Calculated properties

DFT (r2SCAN) gives γ′-Fe4N (Pm-3m) a unit-cell volume (Z = 1) of 54.60 Å³.
DFT (r2SCAN) predicts that Mg3Si2O5(OH)4 (P31m) has a unit cell volume of 177.8 Å³ and a number of formula units Z of 1.
N12 gives AlGaInN3 (P3m1) a unit-cell volume (Z = 1) of 73.06 Å³.
hybrid DFT (HSE06) predicts that Ni7Rh2 (Fmmm) (remark: doubtful: the cell isn't fully relaxed) has a cell volume (36 atoms) of 432.7 Å³ and a volume per atom of 12.02 Å³.
rVV10 predicts that Bi3TeO9B (P63) has a cell volume V (Z = 2) of 404.0 Å³.
HSE12 gives Cr2C (I4/mcm) a volume of the conventional unit cell (Z = 4) of 103.3 Å³.
DFT (PBEsol) gives IrRh (P-3m1) a volume of the conventional unit cell of 55.35 Å³ and a number of formula units Z of 2.
DFT (PBEsol) predicts that InPt6Co (P4/mmm) (remark: not the ground state) has a volume of the conventional unit cell (8 atoms) of 120.2 Å³.